Calculations on Ba₂FeHfO₆ (Fm-3m, No. 225) with rMS-RPBEl (remark: other calculations of this phase find no net moment) yield a net magnetic moment per formula unit of 2.0 μB. Calculations on Cl₆PaV (C2/m, No. 12) with r²SCAN+U+rVV10 yield a net moment of 4.0 μB per formula unit. Calculations on Mn₂O₈SSe (Amm2, No. 38) with r²SCAN (remark: another spin order may be lower) yield a magnetic moment of 10.00 μB/formula unit. Calculations on GaLiMo₄O₈ (F-43m, No. 216) with r²SCAN yield a net magnetic moment per formula unit of 0.00 μB.